Calculated properties

When La4Ni3O10 [Cmce] is calculated with GGA-PBEsol, the spin moment of Ni is 0.35 μB.
We ran MS2 on PrNi5 [P6/mmm] (remark: 4f moments left out) and found that its spin moment of Ni is 0.52 μB.
We ran GGA-PBE on perovskite F3KNi and found that its spin moment of Ni is 1.56 μB. When it is measured, the ordered moment is 1.9 μB (perovskite, for Ni, neutron diffraction).